| Compound | Space group | Case | Functional | Density of states within about 0.2 eV of the Fermi level [states/eV per atom] |
|---|---|---|---|---|
| AgCu2Al | Pmmn | (100) surface, 8.6 Å film | PBEsol | 0.376 |
| monoclinic intermetallic Au$_{4}$Ag$_{2}$Li$_{3}$ | C2/m | cell parameters taken from Au$_{4}$Cu$_{2}$Li$_{3}$ | r²SCAN | 0.225 |
| HfScB4 | P6/mmm | - | AM05 | 0.218 |
| monoclinic tantalum cobalt telluride (TaCoTe$_{2}$) | P2$_{1}$/c | two-dimensional (2D) nanosheet, 2 ML | rVV10 | 0.639 |